When the O–vacancy complex (OP–VP) in cubic InP in F-43m is calculated with hybrid DFT (HSE06) (remark: the host may rearrange around O_P–v_P(0); shallow levels aren't counted), the lowest stable net charge is 0 e.

When La2Mn2C2N in C2/m is calculated with DFT (r2SCAN), the net magnetic moment μ is 0.00 Bohr magnetons per atom.

When W6Mn6C in Fd-3m is calculated with DFT (r2SCAN), the E_f is 0.06 eV per atom.

We ran DFT (r2SCAN) on Y3RuGe3 in C2/m and found that its worst-axis ρ0λ is 39.1 ×10⁻¹⁶ Ω m².